compound	space group	method	result
rock salt lanthanum monosulfide	Fm-3m, cubic	DFT (LDA)	conventional cell volume 191.8 Å³; number of atoms in the cell 8; volume per atom 23.98 Å³
Fe3CoPd3	Cm, monoclinic	DFT-PBEsol	conventional cell volume 179.5 Å³; number of formula units Z 2
RbCoS2	I-42d, tetragonal	DFT-r2SCAN	conventional cell volume (16 atoms) 384.5 Å³; volume per atom 24.03 Å³
Pb2HgO2Cl2	C2/m, monoclinic	SevenNet-l3i5 (machine-learned potential)	conventional cell volume (Z = 2) 334.8 Å³; volume per atom 23.91 Å³
Ga6AlInO12	P1, triclinic	MACE-MPA-0 (machine-learned potential)	conventional cell volume 224.2 Å³; number of atoms in the cell 20
MgGaAlSe3Te	P1, triclinic	DFT-PBEsol	conventional cell volume 186.2 Å³; number of atoms in the cell 7
TiMoAl4	P2/m, monoclinic	DFT-PBE	conventional cell volume 186.7 Å³; number of formula units Z 2
Ba2SrZr3O9	P4/mmm	DFT-r2SCAN	conventional cell volume (Z = 1) 220.3 Å³; volume per atom 14.69 Å³
PdMnTe2Se2	P2/m, monoclinic	DFT-PBEsol	conventional cell volume (6 atoms) 131.0 Å³; volume per atom 21.83 Å³
Mg5ZrZn6	Cmmm	DFT-r2SCAN	conventional cell volume (Z = 2) 419.0 Å³
scandium aluminate perovskite	Pnma, orthorhombic	HSE06+D3	conventional cell volume (Z = 4) 180.4 Å³
SbSeCl9	C2/m, monoclinic	r²SCAN+D4	conventional cell volume 1314 Å³; number of formula units Z 4
Zr3Ti7Si6	P-62m, hexagonal	DFT-r2SCAN	conventional cell volume (16 atoms) 263.7 Å³
TlHfSe2Cl	P21/m	DFT-r2SCAN	conventional cell volume (Z = 2) 288.8 Å³; volume per atom 28.88 Å³
NbSeCl	C2/m, monoclinic	r²SCAN+D4	conventional cell volume 263.4 Å³; number of formula units Z 4
TaW3	P4/mmm	DFT-r2SCAN	conventional cell volume (Z = 1) 65.24 Å³
Cr7O12	P1, triclinic	r²SCAN+U	conventional cell volume 189.0 Å³; number of formula units Z 1
La2MgAl2	P4/mbm	DFT-r2SCAN	conventional cell volume 283.5 Å³; number of atoms in the cell 10
Ti3O4	Fd-3m	DFT-r2SCAN	conventional cell volume (56 atoms) 616.6 Å³
tin monosulfide	P-1, triclinic	r²SCAN+rVV10	conventional cell volume (8 atoms) 198.2 Å³
CdPbPAs	I212121	SCAN+rVV10	conventional cell volume (Z = 4) 446.2 Å³
BaYbMg4Bi4	C2/m, monoclinic	SevenNet-0 (machine-learned potential)	conventional cell volume (20 atoms) 660.1 Å³
Sc2NiCu2	I4/mmm, tetragonal	DFT-r2SCAN	conventional cell volume 151.5 Å³; number of formula units Z 2
TaAg5Zn4	P4/mmm, tetragonal	DFT-PBEsol	conventional cell volume 155.2 Å³; number of formula units Z 1
ScCuZn	P-6m2, hexagonal	DFT-r2SCAN	conventional cell volume 48.51 Å³; number of formula units Z 1
HfSSe	P3m1, trigonal	optB88-vdW	conventional cell volume 70.72 Å³; number of formula units Z 1
InGa3AlP5	R3m	GFN1-xTB (tight binding)	conventional cell volume (hexagonal axes, 30 atoms) 684.1 Å³
Au2SnS3	Cmc2_1, orthorhombic	r²SCAN+rVV10	conventional cell volume (24 atoms) 597.6 Å³; volume per atom 24.90 Å³
ZnInGa2Sn	I4mm, tetragonal	DFT-r2SCAN	conventional cell volume 221.0 Å³; number of atoms in the cell 10
NpSbTe	P4/nmm, tetragonal	PET-OMat-S (machine-learned potential)	conventional cell volume (6 atoms) 170.3 Å³
LaAuSe2	Pbcm, orthorhombic	DFT-r2SCAN	conventional cell volume 405.1 Å³; number of atoms in the cell 16; volume per atom 25.32 Å³
InY2Pd3	P4/mmm, tetragonal	DFT-HSE06	conventional cell volume (6 atoms) 121.8 Å³; volume per atom 20.30 Å³